Formula  Space group  Case  Theory  Theoretical band gap [eV]
Cs3RbCd2F9  No. 164  -  HSE  0.0
tolovkite (IrSbS)  P213  -  HSE  2.2
Nb5Te4(101) surface  No. 87  3.4 Å film  PBEsol+DMFT  0.0
Sr3N2  No. 206  -  HSE  1.2
BiRuF6  No. 148  -  MS-PBEl  0.0
ordered MgSn0.5Si0.5N2  No. 82  -  HSE  3.4
Ca5Te3O14  No. 64  -  HSE  3.7
VS2  No. 194  -  HSE  0.0